Simulation summary

SrRuO₂S (P4/mmm) by WC (remark: doubtful; another spin order may be lower) -> magnetic moment 0.62 μB per formula unit
NaLaRu₂O₆ (I-42m) by RPBE (remark: another spin order may be lower) -> magnetic moment 3.67 μB per formula unit
SmNiBC (P4/nmm) by r2SCAN (remark: 4f moments left out) -> magnetic moment 0.00 μB per formula unit
TiCo2P2 (I4/mmm) by PBEsol+SOC (remark: another spin order may be lower) -> magnetic moment 0.82 μB per formula unit
FeB-type manganese monoboride by PBEsol -> magnetic moment 1.78 μB per formula unit
Mg₂EuPd₉ (R-3m) by PBE+U (remark: another spin order may be lower) -> magnetic moment 6.92 μB per formula unit
NaTlIn2Se4 (R-3m) by r²SCAN+rVV10 -> magnetic moment 0.00 μB per formula unit
Rb₃Cu₃Sb₂ (R-3m) by HSE06 -> magnetic moment 0.00 μB per formula unit
NaMg₂GaTe₄ (Pmn2₁) by r²SCAN+rVV10 -> magnetic moment 0.00 μB per formula unit
In2Ga4O9 (P-3c1) by PBEsol -> magnetic moment 0.00 μB per formula unit
VSe2 (P-3m1) by r²SCAN+rVV10 (remark: not the ground state) -> magnetic moment 1.02 μB per formula unit
Mg₂Sb₃(BF₄)₄F₉ (P1) by r²SCAN+rVV10 -> magnetic moment 0.00 μB per formula unit
Ca₂Al₃O₆F (P-1) by r²SCAN+rVV10 -> magnetic moment 0.00 μB per formula unit
GeO2 (Pa-3) by r2SCAN -> magnetic moment 0.00 μB per formula unit
dicobalt boride (I4/mcm) by PBE -> magnetic moment 2.07 μB per formula unit
Sr₂IrAl (R3m) by r²SCAN+rVV10 -> magnetic moment 0.00 μB per formula unit